First-principles data

compound & space group & theory & absorption of a small sphere in water (400 to 700 nm) [μm²/μm³] & absorption of a small sphere in water (700 to 1350 nm) [μm²/μm³] \\
\hline
Mg$_{2}$Pd$_{2}$Au & No. 12 & r2SCAN meta-GGA & 28 & 3.8 \\
Mg$_{3}$Rh$_{4}$Sn & No. 123 & r2SCAN meta-GGA & 21 & 6.8 \\
Zr$_{2}$IrAs & No. 11 & r2SCAN meta-GGA & 11 & 5.6 \\
Pd$_{5}$Bi$_{2}$Se$_{2}$ & No. 12 & r2SCAN meta-GGA & 20 & 5.3 \\
Nb$_{2}$MnRh$_{3}$ & No. 65 & r2SCAN meta-GGA & 8.3 & 3.6 \\
Sc3RhN & Cmcm & r2SCAN meta-GGA & 18 & 6.9 \\
Ca$_{4}$AgIn$_{3}$ & No. 123 & r2SCAN meta-GGA & 30 & 5.7 \\
Zn$_{5}$Ga & No. 123 & r2SCAN meta-GGA & 5.2 & 0.52 \\
Mg$_{3}$GaAl & No. 71 & r2SCAN meta-GGA & 7.7 & 2.4 \\
Hf$_{3}$Ga$_{3}$Al & No. 63 & r2SCAN meta-GGA & 14 & 6.3 \\
La$_{4}$As$_{2}$Cl$_{3}$ & No. 164 & r²SCAN+rVV10 & 13 & 28 \\
Sr2Ir2Ga3 & C2/m & r2SCAN meta-GGA & 20 & 6.6 \\
Au5Sn6 & C2/m & r2SCAN meta-GGA & 11 & 2.4 \\
Y$_{5}$CuSe$_{4}$ & No. 12 & r2SCAN meta-GGA & 29 & 10 \\
La8Mg2Al & C2/m & r2SCAN meta-GGA & 16 & 4.0 \\
PdPt$_{3}$Au & No. 12 & r2SCAN meta-GGA & 15 & 1.8 \\
WNi$_{2}$Zn & No. 123 & r2SCAN meta-GGA & 14 & 4.7 \\
tetragonal molybdenum digermanide & - & r2SCAN meta-GGA & 4.3 & 0.82 \\
Ba3GaAlGe2 & Imm2 & r2SCAN meta-GGA & 13 & 4.4 \\
SrCaPt$_{8}$B$_{2}$ & No. 191 & r2SCAN meta-GGA & 16 & 4.8 \\
PtInAl & No. 62 & r2SCAN meta-GGA & 16 & 4.7 \\
RhPtGa3 & Immm & r2SCAN meta-GGA & 16 & 4.7 \\
YSc$_{2}$InO & No. 123 & r2SCAN meta-GGA & 18 & 4.8 \\
MgPtAg$_{2}$ & No. 123 & r2SCAN meta-GGA & 23 & 3.2 \\